Simulation summary

| formula | symmetry | system | theory | remark | result |
|---|---|---|---|---|---|
| BaIr$_4$B$_4$ | P4$_2$/n | - | r2SCAN | - | energy above hull 39 meV/atom; cohesive energy 6.59 eV/atom; states at Fermi level 0.48 per eV per atom; unenhanced Sommerfeld coefficient 10.08 mJ/(mol K²); density 13.03 g/cm³; formation energy with spin-orbit coupling -0.433 eV/atom |
| (O$_2$)Bi$_2$F$_7$ | C2/m | - | r2SCAN+rVV10 | - | energy above hull 144 meV/atom; cohesive energy 3.41 eV/atom; states at Fermi level 0.47 per eV per atom; unenhanced Sommerfeld coefficient 12.1 mJ/(mol K²); density 4.12 g/cm³; formation energy with spin-orbit coupling -1.759 eV/atom |
| Pd12Sn3Bi | P4/mmm | - | r2SCAN | - | energy above hull 1 meV/atom; cohesive energy 4.26 eV/atom; states at Fermi level 0.22 per eV per atom; unenhanced Sommerfeld coefficient 8.3 mJ/(mol K²); density 11.72 g/cm³; formation energy with spin-orbit coupling -0.416 eV/atom |
| non-crystalline C$_{78}$H$_{22}$ (mass density 1.854 g cm⁻³) | - | - | r2SCAN+rVV10 | a learned potential made the glass | vibrational entropy at 300 K 0.695 k_B per atom; zero-point energy 195 meV/atom |
| La$_3$IrGa$_3$Sn$_2$ | P$\bar{6}$2m | - | r2SCAN | - | energy above hull 81 meV/atom; cohesive energy 4.54 eV/atom; states at Fermi level 0.38 per eV per atom; unenhanced Sommerfeld coefficient 8.01 mJ/(mol K²); density 7.85 g/cm³; formation energy with spin-orbit coupling -0.770 eV/atom |
| CuCoSnSe$_4$ | Imma | constrained to the CuCoSnS$_4$ lattice | PBEsol+DMFT | - | electronic heat capacity coefficient γ 2.093 mJ/(mol K²) |
| KHg$_2$O$_2$I | P6$_2$22 | - | r2SCAN+rVV10 | - | vibrational entropy (50 K) 57.0 J/(mol K); vibrational entropy (100 K) 114.0 J/(mol K); vibrational entropy (200 K) 189.6 J/(mol K); vibrational entropy (298 K) 240.0 J/(mol K); vibrational entropy (600 K) 337.2 J/(mol K); vibrational entropy (1000 K) 411.6 J/(mol K) |
| a-Fe$_{68}$B$_{12}$Nb$_{12}$Co$_8$ | - | - | r2SCAN | a learned potential made the glass | vibrational entropy at 300 K 3.26 k_B per atom; zero-point energy 43.1 meV/atom |
| Hf$_5$Zr$_4$ | P6$_3$/mcm | - | r2SCAN, harmonic | - | ratio of the lowest phonon gap's upper edge to its lower (1 if there is no gap) by r2SCAN 1; zero-point energy by r2SCAN 22.5 meV per atom; vibrational entropy at 298 K by r2SCAN 363.6 J/(mol K) |
| Y$_3$IrPt$_2$In$_2$Sn | Amm2 | - | r2SCAN | - | energy above hull 1 meV/atom; cohesive energy 5.38 eV/atom; states at Fermi level 0.69 per eV per atom; unenhanced Sommerfeld coefficient 14.67 mJ/(mol K²); density 10.27 g/cm³; formation energy with spin-orbit coupling -1.044 eV/atom |
| dimanganese arsenide (Mn2As) | P4/nmm | - | r2SCAN | - | energy above hull 0.0 meV/atom; cohesive energy 3.47 eV/atom; states at Fermi level 0.42 per eV per atom; unenhanced Sommerfeld coefficient 2.97 mJ/(mol K²); density 6.52 g/cm³ |
| LiU3O8 | Amm2 | - | r2SCAN+U | - | vibrational entropy (50 K) 19 J/(mol K); vibrational entropy (100 K) 71 J/(mol K); vibrational entropy (200 K) 181 J/(mol K); vibrational entropy (298 K) 271 J/(mol K); vibrational entropy (600 K) 458 J/(mol K); vibrational entropy (1000 K) 606 J/(mol K) |
| Ta$_4$WV | P4/mmm | - | PBEsol+DMFT | - | electronic heat capacity coefficient γ 19.770 mJ/(mol K²) |
| Zn$_2$Ga$_8$Al | C2/m | - | r2SCAN | - | energy above hull 102 meV/atom; cohesive energy 2.56 eV/atom; states at Fermi level 0.31 per eV per atom; unenhanced Sommerfeld coefficient 8.1 mJ/(mol K²); density 5.81 g/cm³ |
| AuNiSb | F$\bar{4}$3m | - | PBEsol+DMFT | - | electronic heat capacity coefficient γ 4.557 mJ/(mol K²) |
| La$_2$SbSe | P4/mmm | - | r2SCAN+rVV10 | - | energy above hull 18 meV/atom; cohesive energy 5.38 eV/atom; states at Fermi level 0.41 per eV per atom; unenhanced Sommerfeld coefficient 3.88 mJ/(mol K²); density 6.29 g/cm³; formation energy with spin-orbit coupling -1.890 eV/atom |